First-principles data

At the r²SCAN+rVV10 level, Cu2(OH)3Cl (P2_1/m, monoclinic) shows a me* of 4.70 m_0.